Simulation summary

* InTi2RuO5 (Cmcm): r2SCAN+U cell volume V (36 atoms) 453.6 Å³
* As6 Ga5 In3 P2 (R3m, rhombohedral): MACE-MPA-0 (machine-learned potential) cell volume V (hexagonal axes) 1209 Å³, number of formula units Z 3
* Ba1 O6 Pb1 Ru2 (P3m1, trigonal): SevenNet-0 (machine-learned potential) cell volume V 154.5 Å³, number of formula units Z 1, volume per atom 15.45 Å³
* As2 Ge1 Mg1 (Pna2<sub>1</sub>, orthorhombic): PET-OMat-S (machine-learned potential) cell volume V 410.4 Å³, number of formula units Z 4
* Ca8As2S5 (C2/m): r2SCAN cell volume V 1498 Å³, number of atoms in the cell 60, volume per atom 24.96 Å³
* YInSc2Al2N6 (Cm): BEEF-vdW cell volume V (24 atoms) 273.1 Å³, volume per atom 11.38 Å³
* N4 Y1 Zr4 (C2/m, monoclinic): r2SCAN cell volume V (18 atoms) 251.8 Å³
* Ba1 O4 Sr1 (Cmmm, orthorhombic): LDA cell volume V 171.9 Å³, number of formula units Z 2
* Ir1 Ru3 Sc6 Tl2 (I4mm, tetragonal): PET-OMat-S (machine-learned potential) cell volume V 452.2 Å³, number of atoms in the cell 24, volume per atom 18.84 Å³
* Hf2 Ni1 (I4/mcm, tetragonal): r2SCAN cell volume V 212.6 Å³, number of formula units Z 4
* Cr1 Ga2 Ir2 Ni1 Ti2 (P-4m2, tetragonal): PBEsol cell volume V (8 atoms) 107.6 Å³, volume per atom 13.44 Å³
* B2 Hf2 W1 (P4/mbm, tetragonal): r2SCAN cell volume V (Z = 2) 133.3 Å³